DFT results

Q: What does r2SCAN give for In₆Cu₃Co [P3m1, No. 156] (remark: metallic, and in good metals electrons carry most of the heat)?
A: The Pugh's ductility index (B/G) is 2.44, the longitudinal sound velocity v_L is 4.05 km/s, the transverse acoustic velocity is 2.09 km/s, the average speed of sound is 2.34 km/s, the θ_Debye is 263 K and the minimum lattice thermal conductivity κ_min is 0.65 W/(m K).

Task: estimate the r2SCAN result for InZnCuSc [F-43m, No. 216] (remark: metallic, and in good metals electrons carry most of the heat).
Answer: Pugh's ductility index (B/G) 2.09, longitudinal sound velocity v_L 4.71 km/s, transverse acoustic velocity 2.55 km/s, average speed of sound 2.84 km/s, θ_Debye 330 K and minimum lattice thermal conductivity κ_min 0.83 W/(m K)

Q: What does LAK give for Al₃NiCoIrZr₃ [P-6, No. 174]?
A: The DOS near E_F (about ±0.2 eV) is 0.473 states/eV per atom.

Task: estimate the HSE06 result for the Ge(In)–Sn(In) pair in cubic diindium trioxide.
Answer: binding energy E_b (energy cost of separating the pair) for Fermi level at the host's own trapped hole's level -0.42 eV, binding energy E_b (energy cost of separating the pair) for Fermi energy at mid-gap -0.42 eV, binding energy E_b (energy cost of separating the pair) for Fermi energy at the conduction band edge -0.42 eV and binding energy E_b (energy cost of separating the pair) for neutral defects -0.42 eV

Task: estimate the r²SCAN+rVV10 result for Al₂Ba₃Sb₄ [C2/m, No. 12].
Answer: atomic volume 35 A^3/atom

Task: estimate the r2SCAN result for InPtYb [P-62m, No. 189].
Answer: interband imaginary permittivity ε″ at 0.5 eV 90, interband imaginary permittivity ε″ at 0.75 eV 73, interband imaginary permittivity ε″ at 1 eV 47, interband imaginary permittivity ε″ at 1.25 eV 27, interband imaginary permittivity ε″ at 1.5 eV 18 and interband imaginary permittivity ε″ at 2 eV 14

Q: What does r²SCAN + SOC give for VLa₃N₅ [I4/mcm, No. 140]?
A: The spin part of the magnetisation is 0.08 T.

Q: What does r²SCAN+rVV10 give for TiSCl [Pmmn, No. 59]?
A: The exfoliation energy per unit area is 17.8 meV/Å^2.

Q: What does r2SCAN give for SrCaCu4Al2 [P-6m2]?
A: The interband imaginary permittivity ε″ at 3 eV is 3.2 and the interband imaginary permittivity ε″ at 5 eV is 4.7.

Q: What does HSE06 give for the Mn(Si) defect in amorphous Si₄₂.₈₆N₅₇.₁₄ (at.%) (remark: this method missed its lab check in oxides; a learned potential made the glass)?
A: The 1σ site-to-site variation in the vertical trap level above E_V, charge state change +1 to 0 is 0.68 eV, the 1σ site-to-site variation in the vertical trap level above E_V, charge state change 0 to -1 is 0.19 eV, the 1σ site-to-site variation in the vertical trap level above E_V, charge state change -1 to 0 is 0.15 eV, the 1σ site-to-site variation in the vertical trap level above E_V, charge state change -1 to -2 is 0.18 eV and the 1σ site-to-site variation in the vertical trap level above E_V, charge state change -2 to -1 is 0.21 eV.

Task: estimate the r²SCAN+rVV10 result for Sc₅Ge₄ [Pnma, No. 62].
Answer: atomic volume 20 A^3/atom

Task: estimate the r2SCAN result for La₂CaF₈ [C2/m, No. 12].
Answer: root-mean-square displacement of Ca along one axis at 0 K 0.049 Å, root-mean-square displacement of La along one axis at 0 K 0.034 Å and root-mean-square displacement of F along one axis at 0 K 0.064 Å